r2SCAN predicts that Ti4Mn3Pt (space group Im-3m, No. 229) has a total magnetic moment per formula unit of 3.21 μB.
r²SCAN+rVV10 predicts that Pb5V3O12Cl (space group P6_3/m, No. 176) has a total magnetic moment per formula unit of 0.00 μB.
r²SCAN+U gives Ni4V2O9 (space group P-3c1, No. 165) a total magnetic moment per formula unit of 0.00 μB.
r²SCAN+rVV10 predicts that KMn2AsTe (space group I4mm, No. 107) has a total magnetic moment per formula unit of 0.00 μB.
r²SCAN+rVV10 gives HgO (space group Pccn, No. 56) a total magnetic moment per formula unit of 0.00 μB.
LDA predicts that SrMn2SbBi (space group P3m1, No. 156) has a total magnetic moment per formula unit of 0.01 μB.
r2SCAN predicts that Ti5Pd3 (space group P4/mmm, No. 123) has a total magnetic moment per formula unit of 0.00 μB.
r²SCAN+rVV10 gives Al2Te2S (space group Imm2) a total magnetic moment per formula unit of 0.00 μB.
r²SCAN+rVV10 gives Rb2NaEuCl6 (space group Fm-3m) a total magnetic moment per formula unit of 6.0 μB.
r2SCAN predicts that Mn23B6 (space group Fm-3m, No. 225) (remark: the magnetic order is undecided) has a total magnetic moment per formula unit of 6.65 μB.
r²SCAN+rVV10 gives rutile VO2 (space group P42/mnm) a total magnetic moment per formula unit of 1.00 μB.
PBEsol predicts that U2N2Te (space group I4/mmm, No. 139) has a total magnetic moment per formula unit of 3.99 μB.
r2SCAN gives AgTaB2O6 (space group Pmn21) a total magnetic moment per formula unit of 0.00 μB.
HSE12s gives MnCo2Bi (space group Immm, No. 71) (remark: another spin order may be lower) a total magnetic moment per formula unit of 8.51 μB.
r2SCAN predicts that BaSrRuSnO6 (space group I-4, No. 82) (remark: another spin order may be lower) has a total magnetic moment per formula unit of 2.00 μB.
r²SCAN+U predicts that Bi2NiMnO6 (space group R3) has a total magnetic moment per formula unit of 5.0 μB.